Al2VW5 [P-4m2] by DFT (r2SCAN) => density of states at the Fermi level 0.32 per eV per atom
Ga9Ni13 [C2/m] by DFT (r2SCAN) => density of states at the Fermi level 0.45 per eV per atom
Al4CeIrSi2 [P4/mmm] by DFT (r2SCAN) => density of states at the Fermi level 0.31 per eV per atom
AlRhY [Pnma] by DFT (r2SCAN) => density of states at the Fermi level 0.47 per eV per atom
Cu3GeO4 [Pmn2_1] by r²SCAN+U => density of states at the Fermi level 0.083 per eV per atom
Co2NiCu [R-3m] by DFT (r2SCAN) => density of states at the Fermi level 0.85 per eV per atom
AlO6PdSr2 [I4/m] by DFT (r2SCAN) => density of states at the Fermi level 0.48 per eV per atom
Ba2Ge3SiZn4 [P-4m2] by DFT (r2SCAN) => density of states at the Fermi level 0.27 per eV per atom